Calculated properties

The point defect H(i) in polar orthorhombic ZrO2 (growth conditions giving the lowest defect formation energy) was studied in r2SCAN with HSE06 band edges, where its formation energy E_f of the defect with charge +1 for a Fermi level at the top of the valence band equals -1.88 eV and its formation energy E_f of the defect with charge -1 for a Fermi level at the top of the valence band equals 5.86 eV.
Within r²SCAN, rhombohedral CuInSeS in R3m is found to have an E_f of -0.52 eV atom⁻¹.